Computed values

ordered PaGe0.5Si2.5 in P4/mmm, no. 123 by DFT-r2SCAN → unit cell volume (8 atoms) 140.9 Å³
NbTiO4 in Cmmm, no. 65 by MACE-MPA-0 (machine-learned potential) → unit cell volume 138.3 Å³, number of atoms in the cell 12
Ge4Se3S in P-1, no. 2 by r2SCAN+rVV10 → unit cell volume 368.5 Å³, number of formula units Z 2, volume per atom 23.03 Å³
CaAlSiN3 in Cc by B3LYP → unit-cell volume 283.9 Å³, number of atoms in the cell 24